{"formula": "monoclinic Cu2GeS3", "xc": "BEEF-vdW", "enthalpy of formation [eV atom⁻¹]": -0.32, "experiment": "formation enthalpy -213.7 kJ/mol (298 K, EMF)"}
{"formula": "C8H24O12Si8", "sg": "R-3", "xc": "r2SCAN+rVV10", "enthalpy of formation [eV atom⁻¹]": -1.21}
{"formula": "BaCuZnF7", "sg": "P21/c", "xc": "r²SCAN", "enthalpy of formation [eV atom⁻¹]": -2.76}
{"formula": "Bi2SnMg", "sg": "Pmmn", "xc": "r²SCAN", "enthalpy of formation [eV atom⁻¹]": 0.01}